Calculated properties

We ran r²SCAN on (110)-oriented MoSi2 contact on (001)-oriented silicon, with tin substituted for silicon at the interface (impurity sheet density 0.56×10¹⁴ cm⁻²) (remark: an idealized interface; this method failed its lab check) and found that its segregation energy (from the interior of Si) is -0.37 eV, its segregation energy (from the interior of MoSi2) is -1.80 eV and its shift of the electron barrier (doped less clean) is -0.01 eV.
We ran r²SCAN on H_i at the In0.5Al0.5As/In0.5Ga0.5As(001) heterointerface (impurity sheet density 1.44×10¹⁴ cm⁻²) and found that its segregation energy (from the interior of In0.5Ga0.5As) is 0.03 eV, its segregation energy (from the interior of In0.5Al0.5As) is -0.23 eV and its partition energy (inside In0.5Al0.5As less inside In0.5Ga0.5As) is 0.26 eV.